First-principles data

Crystal & Symmetry & System & Theory & Zero-frequency IPA refractive index n(0) & Independent-particle birefringence Δn in the long-wavelength limit \\
\hline
Mg3Te2Se2 & No. 14 & gap: HSE06, wavelength: 589, thickness: 500 & r2SCAN with independent particles and HSE06's gap, at long wavelengths & 2.40 & 0.153 \\